{"formula": "Cu2Sb-type dimanganese antimonide", "xc": "PET-OMat-S (machine-learned potential)", "unit cell volume [Å³]": 101.1, "number of atoms in the cell": 6}
{"formula": "CuP", "sg": "Cmcm", "xc": "GGA-PBEsol", "unit cell volume (Z = 4) [Å³]": 116.7, "volume per atom [Å³]": 14.59}
{"formula": "TaNbNiP", "sg": "P21/m", "xc": "r²SCAN", "unit cell volume [Å³]": 114.8, "number of atoms in the cell": 8}
{"formula": "cubic TiCu₃LiS₄", "sg": "P4̄3m, cubic", "xc": "vdW-DF-cx", "unit cell volume (9 atoms) [Å³]": 161.1, "volume per atom [Å³]": 17.90}